Simulation summary

RbNa2Sn2Br7 [Imm2] was studied in r²SCAN+rVV10, where its electron mass (along a) equals 0.14 m_e, its electron mass (along c) equals 0.41 m_e and its electron mass (along b) equals 7.3 m_e.
Within r²SCAN+U, Pu(TeO3)2 [P21/c] is found to have a site moments (Pu) of 3.56 μB.
Within r²SCAN+rVV10, CuHg2AlSe4 [I-4, No. 82] (at 300 K) is found to have a frequency below which heat is carried (50%) of 18 cm-1 and a frequency below which heat is carried (90%) of 88 cm-1.
TmMgGa [P-62m] was studied in r²SCAN (remark: 4f moments left out), where its magnetic moment equals 0.0 μB/atom.
Within r²SCAN+rVV10 shifted to the HSE06 gap, Li2CeI6 [P-31m, No. 162] is found to have a refractive index at long wavelengths of 2.23, an electronic permittivity of 4.99, a refractive index at 589 nm of 2.90, a birefringence at long wavelengths of 0.054, a birefringence at 589 nm of 0.150 and an onset of direct absorption at 1 per μm of 2.08 eV.
YZnSn [P63/mmc] was studied in r²SCAN, where its colour CIELAB (L*) equals 78, its colour CIELAB (a*) equals 4, its colour CIELAB (b*) equals 1 and its colour CIELAB (C*) equals 4.
BaSn(AsO4)2 [C2/m, No. 12] was studied in r²SCAN, where its electrons per atom (filled shells, Ba 5p) equals 5.9, its band centre from the valence band top (filled shells, Ba 5p) equals -10.05 eV, its electrons per atom (filled shells, Sn 5s) equals 0.6, its band centre from the valence band top (filled shells, Sn 5s) equals -7.21 eV, its electrons per atom (filled shells, Sn 5p) equals 0.9 and its band centre from the valence band top (filled shells, Sn 5p) equals -4.70 eV.
Within PBEsol, sphalerite ZnTe (+1.6% uniaxial strain along [111], other dimensions held) is found to have a lowest optical phonon at the zone centre (negative if imaginary) of 174.6 cm⁻¹.
Within HSE06, O 1s core-level photoemission in orthorhombic inverse perovskite Sr3SiO is found to have a binding energy from the valence band top of 529.01 eV.
Ba3MgSb2O9 [P-3m1, No. 164] was studied in r²SCAN (remark: without LO-TO splitting), where its highest zone-center phonon equals 741 cm-1.
Within optPBE-vdW, L12 Fe3Ga (-0.75% uniaxial strain along [111]) is found to have a magnetic moment of 1.7 μB/atom.
Within PET-OMat-S (machine-learned potential), NiCu10Al3 [P3m1, No. 156] is found to have a bulk modulus of 130 GPa.